Computed values

## CsGaHP3O10 (space group C2)
r²SCAN results
ρ: 3.30 g/cm^3
experiment: CsGaHP3O10 (orthorhombic): density = 3.302 g/cm³ (calculated from X-ray cell)

## Zr2PdGa (space group Amm2)
r²SCAN results
partial DOS of Zr 4d states at EF per eV and Zr atom: 1.21
partial DOS of Pd 4d states at EF per eV and Pd atom: 0.28
partial DOS of Ga 4s states at EF per eV and Ga atom: 0.021
partial DOS of Ga 4p states at EF per eV and Ga atom: 0.31

## melt-quenched amorphous LaAlO3, substitutional lead impurity at the aluminum site
HSE results
remark: this method failed its lab check; a learned potential made the glass
standard deviation of the (+1/0) charge transition level above the VBM across sites: 0.21 eV
standard deviation of the (0/-1) charge transition level above the VBM across sites: 0.20 eV
standard deviation of the (+1/-1) charge transition level above the VBM across sites: 0.17 eV

## AgGa5Bi (space group P4/mmm)
r²SCAN results
remark: elastically unstable
single-crystal elastic constant C11: 69.4 GPa
single-crystal elastic constant C12: 39.7 GPa
single-crystal elastic constant C13: 57.7 GPa
single-crystal elastic constant C33: 94.3 GPa
single-crystal elastic constant C44: 6.1 GPa
single-crystal elastic constant C66: -2.2 GPa

## Cs4ThO4 (space group C2/m)
r²SCAN+rVV10 results
valence-band separation Ev1 − Ev2: 0.28 eV

## ScAlO3 (scandium orthoaluminate) (space group P63mc)
r²SCAN results
shear modulus: 109 GPa
Young's modulus: 279 GPa
experiment: ScAlO3 (perovskite, Pnma): shear modulus = 140 GPa (isotropic aggregate)

## Ni6As (space group P4/mmm)
r²SCAN results
plasma energy: 3.52 eV
RMS Fermi velocity: 2.08 ×10⁵ m/s
ρ·λ: 10.7 ×10⁻¹⁶ Ω m²
ωp,min: 3.47 eV
ħω_p (max): 3.61 eV
product of resistivity and electron mean free path along the most favourable axis: 9.99 ×10⁻¹⁶ Ω m²

## Sr4Ti5Si4O22 (space group C2/m), at 600 K
r²SCAN results
cubic-to-harmonic force ratio in percent at classical thermal displacements: 20
100 × τ_4ph⁻¹/τ_total⁻¹ for heat-carrying modes: 18
coherences' conductivity κC as a percentage of total lattice thermal conductivity: 43

## Sr2MnWO6 (space group P21/c)
LC-ωPBE results
remark: not the ground state
total magnetic moment per atom: 0.5 μ_B/atom

## Zn3In2Se6 (space group R3), substitutional lithium impurity at the zinc site
HSE results
remark: further charges may be stable
acceptor level (-1/0) above Ev: 0.35 eV
acceptor level (-1/0) below Ec: 1.53 eV

## Nb9Bi (space group P4/nmm)
r²SCAN results
E_form: 0.0 eV atom⁻¹

## Pb2MnUO6 (space group C2/m)
HSE results
calculated band-gap energy: 2.2 eV

## In2NpCl6 (space group P42/mnm)
r²SCAN+rVV10 results
CBM effective mass: 23.00 mₑ

## Be2Zn5S4Se3 (space group R3m)
GGA-PBEsol results
εs: 9

## CaB2O4 (calcium metaborate) (space group Cccm)
MACE-MPA-0 (machine-learned potential) results
remark: without LO-TO splitting
highest-frequency Γ mode without LO–TO splitting: 1118 1/cm

## Rb4Zn7As7 (space group Cmcm)
r²SCAN+rVV10 results
occupation n_4p per As atom: 4.5
centroid of the occupied As 4p PDOS (EF = 0): -2.46 eV